Q: What does r2SCAN with HSE06 band edges give for a nitrogen substitutional on oxygen in ordered Cd$_{0.2}$Zn$_{0.8}$O [I$\bar{4}$m2] (site 4f at 0 0.5 0.06)?
A: The transition level above valence band (0/-1) is 1.64 eV and the transition level below conduction band (0/-1) is 0.25 eV.

Task: estimate the hybrid DFT (HSE06) result for a copper monovacancy in CdCuAgSiTe$_4$ [I$\bar{4}$].
Answer: transition level above valence band (0/-1) 0.04 eV and transition level below conduction band (0/-1) 1.13 eV

Q: What does hybrid DFT (HSE06) give for a gadolinium substitutional on cerium in CeHf$_3$O$_8$ (cerium hafnium oxide) [P1] (remark: 4f levels left out)?
A: The transition level above valence band (+1/-1) is 0.90 eV and the transition level below conduction band (+1/-1) is 2.76 eV.

Task: estimate the hybrid DFT (HSE06) result for N on O's site in Sr6ScAl(BO3)6 [R-3] (site 18f at 0.03 0.88 0.14).
Answer: transition level above valence band (+1/0) 0.90 eV, transition level below conduction band (+1/0) 5.99 eV, transition level above valence band (0/-1) 2.74 eV and transition level below conduction band (0/-1) 4.15 eV

Q: What does hybrid DFT (HSE06) give for a vanadium-on-magnesium antisite in Mg$_2$VN$_3$ (magnesium vanadium nitride) [Cmc2$_1$]?
A: The transition level above valence band (0/-1) is 2.78 eV and the transition level below conduction band (0/-1) is 0.28 eV.

Q: What does hybrid DFT (HSE06) give for a germanium self-interstitial in Sr$_3$GeO$_5$ [P4/ncc]?
A: The transition level above valence band (+4/+2) is 1.49 eV, the transition level below conduction band (+4/+2) is 3.13 eV, the transition level above valence band (+2/0) is 2.81 eV, the transition level below conduction band (+2/0) is 1.81 eV, the transition level above valence band (0/-1) is 3.98 eV and the transition level below conduction band (0/-1) is 0.64 eV.

Task: estimate the hybrid DFT (HSE06) result for S on Cd's site in Cd4BeS5 [I-4] (remark: further charges may be stable).
Answer: transition level above valence band (0/-2) 2.05 eV and transition level below conduction band (0/-2) 0.54 eV

Task: estimate the r2SCAN with HSE06 band edges result for F on O's site in CoBO3 [R-3c].
Answer: transition level above valence band (+1/0) 1.64 eV and transition level below conduction band (+1/0) 1.63 eV